Computed values

formula & space group & theory & result \\
\hline
VRh & No. 221 & r2SCAN meta-GGA & unit cell volume 27.85 Å³; number of formula units Z 1; volume per atom 13.93 Å³ \\
BaCdO2 & Cmc21 & r2SCAN meta-GGA & unit cell volume 281.9 Å³; number of formula units Z 4 \\